We ran hybrid DFT (HSE06) on ilmenite NiTiO$_{3}$ (remark: not the ground state) and found that its calculated band gap is 4.07 eV.
We ran hybrid DFT (HSE06) on PdZnLi$_{2}$F$_{8}$ (Cmmm, no. 65) and found that its calculated band gap is 3.43 eV.
We ran DFT (r2SCAN) on AgMgY$_{2}$ (Fm-3m, no. 225) and found that its density of states at the Fermi level is 0.93 per eV per atom.
When Hf$_{3}$Ge$_{4}$ (Cmcm, no. 63) is calculated with DFT (r2SCAN), the volumetric mass density is 10.76 g/cm³, the average nearest-neighbour interatomic distance is 2.694 angstrom, the cell parameter a is 3.719 angstrom, the b is 9.963 angstrom, the cell parameter along the c axis is 13.77 angstrom and the average Hf-site bond length (first coordination sphere) is 2.806 angstrom.
When CuTi$_{2}$Ge (P4/mmm, no. 123) ((001) in-plane biaxial strain of +1%) is calculated with optPBE-vdW, the minimum optical phonon frequency ω$_{min}$ at the Γ point (imaginary modes negative) is 106.9 1/cm.
In experiments on Ca3In2As4 (orthorhombic), the density is 4.69 g/cm³ (calculated from X-ray cell). We ran r2SCAN+rVV10 on Ca3In2As4 (Pnnm) and found that its hull distance is 0.0 meV/atom, its atomisation energy per atom is 3.73 eV atom⁻¹ and its volumetric mass density is 4.70 g/cm³.
When a randomly substituted solid solution of Sr$_{0.167}$Ba$_{1.833}$Ti$_{6}$O$_{13}$ (C2/m, no. 12) is calculated with r2SCAN+U, the mixing enthalpy is 0.2 meV/atom, the interaction parameter of mixing Ω$_{mix}$ is 0.033 eV per shared site, the net spin magnetization is 0.00 μB/atom, the volumetric mass density is 4.70 g/cm³ and the V/V$_{Vegard}$ − 1 is 0.0 %.
In the lab, unstrained SnHgCu2Se4 (stannite, I-42m) shows a band gap of 0.17 eV (300 K, direct). When stannite SnHgCu$_{2}$Se$_{4}$ ((001) in-plane biaxial strain of +1%) is calculated with DFT (PBEsol), the calculated band gap is 0.00 eV.
We ran DFT (r2SCAN) on GaAuPd$_{4}$ (Cmmm, no. 65) and found that its C11 is 205 GPa, its C12 is 163 GPa, its C13 is 129 GPa, its C22 is 193 GPa, its C23 is 174 GPa and its C33 is 203 GPa.
When electrons in Ga3AlP4 (P-43m) is calculated with r2SCAN+SOC, the peak relaxation-time-normalized power factor at 300 K is 13 ×10¹⁰ W/(m K² s), the peak relaxation-time-normalized power factor at 600 K is 50 ×10¹⁰ W/(m K² s) and the peak relaxation-time-normalized power factor at 900 K is 100 ×10¹⁰ W/(m K² s).
When Sn$_{4}$Pt$_{2}$CaBa (Amm2, no. 38) is calculated with DFT (r2SCAN), the bulk modulus is 60 GPa.
When MoBaO$_{4}$ (P2$_{1}$/m, no. 11) is calculated with DFT (r2SCAN), the effective mass of electrons is 7.40 mₑ.
We ran DFT (r2SCAN) on Rh$_{5}$NbTi$_{2}$ (Pbam, no. 55) and found that its magnitude of the Nb quadrupole coupling constant is 32.2 MHz and its highest Nb NQR frequency is 5.31 MHz.
We ran r2SCAN+U on tephroite (Mn$_{2}$SiO$_{4}$) (at 600 kelvin) and found that its frequency at which the normalised accumulated lattice thermal conductivity reaches 50% is 70 1/cm and its frequency at which the normalised accumulated lattice thermal conductivity reaches 90% is 326 1/cm.
When Al$_{2}$CaSiO$_{6}$ (Cc, no. 9) is calculated with DFT (r2SCAN), the √⟨u_a²⟩ of Ca at 298 K is 0.083 angstrom, the r.m.s. amplitude of vibration of calcium parallel to the b axis at 298 K is 0.066 angstrom, the rms thermal displacement of Ca atoms parallel to c at 298 K is 0.072 angstrom, the √⟨u_a²⟩ of Al at 298 K is 0.061 angstrom, the r.m.s. amplitude of vibration of aluminum parallel to the b axis at 298 K is 0.062 angstrom and the rms thermal displacement of Al atoms parallel to c at 298 K is 0.061 angstrom.
When Ba3SrPt2 (C2/m) is calculated with r2SCAN+rVV10, the (ρλ)_max (worst transport axis) is 53.6 ×10⁻¹⁶ Ω m².